r2SCAN predicts that WRh2Al (space group I4/mmm) has a unit cell volume of 113.9 Å³ and a number of atoms in the cell of 8.
PBEsol gives monoclinic Rh2SmCa2 (space group C2/m) a cell volume V (Z = 4) of 482.4 Å³.